## triclinic Cu19Ge16 [P1, no. 1]
DFT (r2SCAN) results
Cu 3d contribution to N(E_F) in states per eV per Cu atom: 0.13
Ge 4s contribution to N(E_F) in states per eV per Ge atom: 0.10
Ge 4p contribution to N(E_F) in states per eV per Ge atom: 0.45

## monoclinic Hf2Ti4Au3C3 [C2/c, no. 15]
DFT (r2SCAN) results
density of states at the Fermi energy: 0.60 per eV per atom

## trigonal Sc3NS2 [P-3m1, no. 164]
DFT (r2SCAN) results
EFG V_zz (N): -0.46 ×10²¹ V/m²
EFG asymmetry (N): 0.00
magnitude of e²qQ/h at the N site: 0.230 MHz
highest nuclear quadrupole resonance frequency of nitrogen: 0.172 MHz
EFG V_zz (S): 1.96 ×10²¹ V/m²
EFG asymmetry (S): 0.00

## orthorhombic Sc5As4Te [Immm, no. 71]
DFT (r2SCAN) results
CIELAB lightness L*: 69
CIELAB a*: -1
b* coordinate in CIELAB colour space: -2
C*_ab: 2

## CsK3ZnBi2 [P63/mmc]
r2SCAN+rVV10 results
6s orbital population per Bi atom (occupied states): 1.8
occupied Bi 6s band center relative to the valence band maximum: -9.70 eV
6p orbital population per Bi atom (occupied states): 4.6
occupied Bi 6p band center relative to the valence band maximum: -0.79 eV

## triclinic BiCuW2O8 [P-1, no. 2]
r2SCAN shifted to the HSE06 gap results
zero-frequency electronic refractive index: 2.37
electronic contribution to the dielectric constant: 5.63
n(589 nm): 2.56
birefringence in the long-wavelength limit: 0.336
optical anisotropy Δn (589 nm): 0.486
E_onset (direct absorption, α = 1/μm): 2.56 eV

## monoclinic Nb4Ru [C2/m, no. 12]
DFT-PBEsol results
remark: without LO-TO splitting
highest-frequency Γ mode without LO–TO splitting: 241 cm-1

## Nb4Ru4Ir5 [I4/m]
DFT (r2SCAN) results
Drude plasma frequency: 3.39 eV
RMS Fermi velocity: 3.49 ×10⁵ m/s
ρ_0λ product: 16.3 ×10⁻¹⁶ Ω m²
min. plasma freq.: 2.91 eV
maximum plasma energy ħω_p: 4.19 eV
best-axis ρλ: 10.7 ×10⁻¹⁶ Ω m²

## orthorhombic LaIrO3 [Pnma, no. 62]
hybrid DFT (HSE06) results
calculated band-gap energy: 2.3 eV

## hexagonal Ca2IrIn3 [P63/mmc, no. 194]
DFT (r2SCAN) results
remark: metallic, and in good metals electrons carry most of the heat
bulk modulus divided by modulus of rigidity: 1.67
compressional wave velocity: 4.20 km s⁻¹
transverse sound velocity: 2.42 km s⁻¹
average acoustic velocity: 2.69 km s⁻¹
Debye temperature: 281 K
minimum lattice thermal conductivity κ_min: 0.62 W m⁻¹ K⁻¹

## orthorhombic HfCr6Ga6 [Imm2, no. 44]
DFT (r2SCAN) results
closest Cr–Cr contact distance: 2.41 Å
Cr–Ga nearest-neighbor distance: 2.59 Å
Hf–Ga nearest-neighbor distance: 2.86 Å

## rhombohedral Sc4Te2SeS [R3m, no. 160], 1 + 1 superlattice
DFT-PBEsol results
E_f: -1.5 eV atom⁻¹

## orthorhombic MgMoO4 [Cmcm, no. 63], hole carriers
HSE06 + spin-orbit coupling results
Seebeck coefficient at 600 K and a carrier concentration of 1e+18 cm⁻³: 665 uV/K
Seebeck coefficient at 600 K and a carrier concentration of 1e+19 cm⁻³: 467 uV/K
Seebeck coefficient at 600 K and a carrier concentration of 1e+20 cm⁻³: 275 uV/K
Seebeck coefficient at 600 K and a carrier concentration of 1e+21 cm⁻³: 116 uV/K

## cubic ZrB12 [Fm-3m, no. 225], (110) surface plane, terminated by 5 B over 5 B
DFT (r2SCAN) results
E_vac − E_F: 5.2 eV

## trigonal V2Fe [P-3m1, no. 164]
hybrid DFT (HSE06) results
near-Fermi-level density of states (DOS, window half-width ≈ 0.2 eV): 0.229 states/eV per atom

## 1T-VSe2, double counting: fixed, kelvin: 600
PBEsol+DMFT at 600 K with a fixed double counting, paramagnetic results
PM-state E_gap (DMFT): 0.0 eV
DMFT mass enhancement: 1.70
Sommerfeld parameter γ per f.u. in dynamical mean-field theory (DMFT): 12.5 mJ/(mol K²)
largest persistent on-site moment along one axis in the paramagnetic DMFT solution: 0.70 Bohr magnetons
largest DMFT instantaneous on-site magnetic moment (z component): 1.95 Bohr magnetons